Crystal, Symmetry, Theory, Lattice vibrational entropy at 50 K [J/(mol K)], Lattice vibrational entropy at 100 K [J/(mol K)], Lattice vibrational entropy at 200 K [J/(mol K)], Lattice vibrational entropy at 298 K [J/(mol K)], Lattice vibrational entropy at 600 K [J/(mol K)], Lattice vibrational entropy at 1000 K [J/(mol K)], observed
Al2TiO5, "Cmc2_1, orthorhombic", r2SCAN meta-GGA, 3.2, 16.8, 61.6, 108.0, 220.0, 315.2, "Al2TiO5 (rhomb, Cmcm): standard entropy = 109.6 J/(mol K) (298 K)"
Mg2Ga2Se2S3, "P-3m1, trigonal", r2SCAN+rVV10, 22.5, 79.2, 186.3, 263.7, 413.1, 525.6, -
Sc5Ti3N8, "R-3m, rhombohedral", r2SCAN meta-GGA, 3, 30, 130, 234, 469, 662, -
CsAgBr2, P4/nmm, r2SCAN+rVV10, 60.0, 115.6, 180.8, 219.6, 288.8, 339.6, -
Ba3TeO6, "R-3, rhombohedral", r2SCAN meta-GGA, 30, 87, 185, 261, 418, 541, -
Nb4Ni2C, Fd-3m, r2SCAN meta-GGA, 11.9, 53.2, 133.0, 190.4, 303.1, 390.6, -
Ba2ZrVO6, "I4/mmm, tetragonal", r2SCAN+U, 14, 58, 150, 225, 381, 504, -
wurtz-kesterite Li2CoSnS4, -, r2SCAN meta-GGA, 21.6, 65.6, 150.4, 216.0, 346.4, 446.4, -
InCrSe3, "Pnma, orthorhombic", r2SCAN+rVV10, 25.0, 66.5, 134.0, 179.5, 264.0, 327.5, -
BiZn2VO6, "P-1, triclinic", r2SCAN meta-GGA, 22, 70, 160, 231, 381, 503, -
InGeSbO6, P42nm, r2SCAN meta-GGA, 6.3, 30.6, 93.6, 151.2, 281.7, 389.7, -
Hf4AlC3, "P6_3/mmc, hexagonal", r2SCAN meta-GGA, 12.0, 52.0, 126.4, 184.0, 306.4, 404.0, -
LaHfTaO6, "P-31c, trigonal", r2SCAN meta-GGA, 20.7, 59.4, 135.0, 198.0, 333.9, 443.7, -
ZnN4H8Cl2, "C2/m, monoclinic", r2SCAN+rVV10, 20, 61, 141, 202, 344, 477, -
AgRu(SO4)2, "C2/m, monoclinic", r2SCAN meta-GGA, 29, 76, 161, 232, 392, 532, -
L12 FePd3, "Pm-3m, cubic", r2SCAN meta-GGA, 14.0, 48.8, 105.2, 142.4, 210.4, 260.8, -